amorphous Zn32Al25In25Zr18 oxide; r2SCAN+rVV10 (remark: a learned potential made the glass); constant-volume specific heat (harmonic approximation, 500 K) 0.564 J/(g K); constant-volume specific heat (harmonic approximation, 600 K) 0.583 J/(g K)